Compound, Space group, Functional, Remark, Result
orthorhombic tridymite (silicon dioxide), C2221, SevenNet-0+D3(BJ) (machine-learned potential), -, unit-cell volume (Z = 8) 350.7 Å³; volume per atom 14.61 Å³
In4AgNi3, Im-3m, WC, -, unit-cell volume 256.5 Å³; number of formula units Z 2
zinc-blende GaAs, F-43m, rSCAN, -, unit cell volume (8 atoms) 181.8 Å³
RuLaGe3, I4mm, DFT-r2SCAN, -, cell volume V 199.4 Å³; number of formula units Z 2; volume per atom 19.94 Å³
Li3(N3)Br2, C2, DFT-r2SCAN, -, conventional cell volume 295.7 Å³; number of formula units Z 2
SrSiN2, P21/c, DFT-r2SCAN, -, cell volume 220.3 Å³; number of formula units Z 4; volume per atom 13.77 Å³
Ho3Tl, Pm-3m, DFT-r2SCAN, -, cell volume 110.6 Å³; number of atoms in the cell 4
Ge4Se3Te, Pm, DFT (LDA), doubtful: it relaxed to a cell whose proportions differ from the given one's by over 8%, unit cell volume (8 atoms) 180.6 Å³; volume per atom 22.58 Å³
Ti3SnC2Se2, P3m1, DFT-PBEsol, -, unit-cell volume (Z = 1) 118.5 Å³; volume per atom 14.82 Å³
L10 iron platinum, P4/mmm, SCAN, -, volume of the conventional unit cell 26.92 Å³; number of formula units Z 1; volume per atom 13.46 Å³
CaGeP2, P3m1, DFT-PBEsol, -, volume of the conventional unit cell 102.6 Å³; number of formula units Z 1; volume per atom 25.65 Å³
TiNi5O2F10, P-421m, r2SCAN+U, -, volume of the conventional unit cell 397.4 Å³; number of formula units Z 2